Simulation summary

Formula; Symmetry; Method; Result
Zr2Sc3; No. 15; r2SCAN; elastic constant (C46) 1.6 GPa
IrRh3La8; No. 8; r2SCAN; "electrons per atom (filled shells, La 5d) 2.1; band centre from the Fermi level (filled shells, La 5d) -1.78 eV; electrons per atom (filled shells, La 4f) 0.2; band centre from the Fermi level (filled shells, La 4f) -2.08 eV; electrons per atom (filled shells, Rh 4d) 8.3; band centre from the Fermi level (filled shells, Rh 4d) -2.75 eV"